r2SCANh+SOC predicts that Mg2Zn5S5Te2 (space group R3m) has a unit cell volume (hexagonal axes, Z = 3) of 963.1 Å³ and a volume per atom of 22.93 Å³. HSE06 predicts that SrMo5O8 (space group P2_1/c) has a unit cell volume of 645.1 Å³, a number of formula units Z of 4 and a volume per atom of 11.52 Å³. PBEsol predicts that Mn2Ni3 (space group R-3m) has a unit cell volume (hexagonal axes) of 154.7 Å³, a number of atoms in the cell of 15 and a volume per atom of 10.31 Å³. PBE+U predicts that Ca2InMnO5 (space group Ima2) has a unit cell volume (Z = 4) of 485.3 Å³. r2SCAN+U+rVV10 predicts that RbAgCoCl4 (space group P2_1/m) has a unit cell volume of 361.1 Å³, a number of formula units Z of 2 and a volume per atom of 25.79 Å³. r2SCAN predicts that L12 Fe3Al (space group Pm-3m) has a unit cell volume (Z = 1) of 48.36 Å³ and a volume per atom of 12.09 Å³. r2SCAN predicts that Sc2AlC MAX phase has a unit cell volume of 140.9 Å³ and a number of formula units Z of 2. MACE-MPA-0 (machine-learned potential) gives Li6NCl3 (space group P-3m1) a unit cell volume of 143.2 Å³ and a number of formula units Z of 1. r2SCAN predicts that α-WC has a unit cell volume (Z = 1) of 20.82 Å³ and a volume per atom of 10.41 Å³. r2SCANh predicts that B1 CdSe has a unit cell volume (Z = 4) of 182.8 Å³ and a volume per atom of 22.85 Å³. PBEsol predicts that Mg2PdH4 (space group I4/mmm) (remark: doubtful: it relaxed to a cell whose proportions differ from the given one's by over 8%) has a unit cell volume of 124.7 Å³ and a number of formula units Z of 2. r2SCAN gives Au2Ag3 (space group Immm) a unit cell volume (Z = 2) of 174.0 Å³ and a volume per atom of 17.40 Å³.